First-principles data

monoclinic LaSr2SbO6 (P21/c) by r2SCAN => valence-band separation Ev1 − Ev2 0.00 eV
tetragonal Be(NO3)2·4H2O (I-42d) by r2SCAN+rVV10 => valence-band separation Ev1 − Ev2 0.00 eV